Computed values

Ag2BeSiTe4 (space group I-4) by r2SCAN+rVV10 => pressure coefficient of the highest-frequency mode 14.7 cm-1/GPa, Grüneisen constant of the highest-frequency vibration 1.76, lowest mode Grüneisen constant from 50 cm-1 upwards 0.5, K 53 GPa
Au4Ti (space group I4/m) by DFT (r2SCAN) => pressure coefficient of the highest-frequency mode 2.6 cm-1/GPa, Grüneisen constant of the highest-frequency vibration 1.99, lowest mode Grüneisen constant from 50 cm-1 upwards 1.99, K 157 GPa
Zr3Ta2C5 (space group R-3m) by DFT (r2SCAN) => pressure coefficient of the highest-frequency mode 3.0 cm-1/GPa, Grüneisen constant of the highest-frequency vibration 1.23, lowest mode Grüneisen constant from 50 cm-1 upwards 1.23, K 272 GPa
AlB6Cr4 (space group Cmmm) by DFT (r2SCAN) => pressure coefficient of the highest-frequency mode 5.4 cm-1/GPa, Grüneisen constant of the highest-frequency vibration 1.29, lowest mode Grüneisen constant from 50 cm-1 upwards 0.93, K 227 GPa
6R-tantalum disulphide (space group R3m) by r2SCAN+rVV10 => pressure coefficient of the highest-frequency mode 1.7 cm-1/GPa, Grüneisen constant of the highest-frequency vibration 0.17, lowest mode Grüneisen constant from 50 cm-1 upwards 0.17, K 38 GPa
Ta2Te (space group P4/nmm) by r2SCAN+rVV10 => pressure coefficient of the highest-frequency mode 1.9 cm-1/GPa, Grüneisen constant of the highest-frequency vibration 0.62, lowest mode Grüneisen constant from 50 cm-1 upwards 0.46, K 61 GPa
C3N2Zr6 (space group C2/m) by DFT (r2SCAN) => pressure coefficient of the highest-frequency mode 2.4 cm-1/GPa, Grüneisen constant of the highest-frequency vibration 0.76, lowest mode Grüneisen constant from 50 cm-1 upwards 0.76, K 204 GPa